Calculated properties

monoclinic TlIn3I4 (space group No. 6); HSE06 hybrid DFT; calculated band gap: 1.78 eV
lonsdaleite Si, uniaxially strained by +2.4% along [11-20]; rSCAN; calculated band gap: 0.25 eV [experiment: unstrained Si (4H, P63/mmc): optical gap 1.2 eV (single crystal)]